Simulation summary

We ran DFT-r2SCAN on TaGe2 (Pnma) (+0.5% uniaxial strain along [100]) and found that its lattice parameter a is 6.516 Å, its b is 3.479 Å, its cell length c is 8.934 Å, its mass density is 10.70 g/cm³, its average nearest-neighbor distance is 2.631 Å and its shortest bond length from Ta to its first coordination sphere is 2.657 Å. Experimentally, unstrained TaGe2 (CrSi2 type, P6222) has a density of 11.28 g/cm³ (pycnometric).

When Ga₂CoSc (No. 62) is calculated with DFT-r2SCAN, the scandium electric field gradient (V_zz) is -3.15 ×10²¹ V/m², the EFG asymmetry parameter η at the Sc site is 0.98, the Sc quadrupolar coupling constant C_Q (absolute value) is 16.8 MHz, the highest ν_NQR(Sc) is 3.22 MHz, the cobalt electric field gradient (V_zz) is 2.47 ×10²¹ V/m² and the EFG asymmetry parameter η at the Co site is 0.15.

We ran the study of a defect in HSE06 (with r2SCAN's lattice and size correction) on P on the S site in Cu₂KBS₃ (No. 62) and found that its donor level below the CBM (HSE06) is 2.56 eV, its HSE06 defect acceptor level above the VBM is 0.95 eV and its HSE06 energy separation between the deepest defect level and the nearest band edge is 0.95 eV.

When AlWO4 (C2/m) is calculated with G0W0 from r2SCAN, the theoretical G0W0 band gap used for the scissor correction of the spectrum is 2.71 eV and the theoretical E_g^G₀W₀ is 2.71 eV.

We ran DFT-r2SCAN on Na2C3O2 (C2/c) and found that its compression modulus is 38 GPa.

We ran DFT-r2SCAN on VLaGe (No. 129) and found that its logarithmic volume derivative of the magnetic moment is 1.62 and its bulk modulus is 56.6 GPa.

When holes in B-type yttrium sesquioxide is calculated with r2SCAN+SOC, the Seebeck coefficient (1e+18 cm⁻³ doping, 300 K) is 693 uV/K, the Seebeck coefficient (1e+19 cm⁻³ doping, 300 K) is 496 uV/K, the Seebeck coefficient (1e+20 cm⁻³ doping, 300 K) is 308 uV/K and the Seebeck coefficient (1e+21 cm⁻³ doping, 300 K) is 160 uV/K.

We ran rev-vdW-DF2 on Ga on the Al site (next to 6 Rh and 2 Ru) in Al₆Rh₅Ru (No. 71) (1 in every 12 substituted) and found that its electronic density of states near the Fermi level (within about 0.4 eV) is 0.179 states/eV per atom.

When InMgAgSe₃(010) (No. 8) (InMgAgSe3 termination above InMgAgSe3, from the bulk band edges) is calculated with DFT-HSE06, the VBM depth below vacuum is 5.83 eV.

We ran DFT-r2SCAN on MgNiCu2 (P4/mmm) and found that its bulk resistivity times mean free path along the axis where the product is largest is 20.9 ×10⁻¹⁶ Ω m².

When Os₂BiO₆ (No. 15) is calculated with DFT-r2SCAN, the average atomic basin volume of bismuth from Bader analysis is 18.2 Å3, the average atomic basin volume of osmium from Bader analysis is 10.7 Å3 and the average atomic basin volume of oxygen from Bader analysis is 11.3 Å3.

When ZnEu (No. 221) is calculated with DFT-r2SCAN, the rigidity modulus is 26.6 GPa, the modulus of elasticity in tension is 64.5 GPa, the Poisson coefficient is 0.21, the mass density is 7.02 g/cm³, the bulk modulus is 37.2 GPa and the universal anisotropy index A^U is 0.49.